Simulation summary

Formula, Space group, Theory, Result
Rb2Ce2PaSe6, C2/m, r2SCAN+rVV10, distance between the nearest protactinium and selenium atoms 2.87 Å; distance between the nearest cerium and selenium atoms 2.98 Å; distance between the nearest rubidium and selenium atoms 3.45 Å
barium silver plutonium oxide Ba3Ag2PuO9, "P-3m1, trigonal", r²SCAN, distance between the nearest plutonium and oxygen atoms 2.00 Å; distance between the nearest silver and oxygen atoms 2.11 Å; distance between the nearest barium and oxygen atoms 2.80 Å
Sb4Te2S, "R-3m, rhombohedral", r2SCAN+rVV10, nearest-neighbour spacing d(Sb–Sb) 2.89 Å; distance between the nearest antimony and sulfur atoms 2.92 Å; distance between the nearest antimony and tellurium atoms 2.98 Å
intermetallic ZrAl3, "Pmmn, orthorhombic", r²SCAN, nearest-neighbour spacing d(Al–Al) 2.64 Å; distance between the nearest zirconium and aluminum atoms 2.77 Å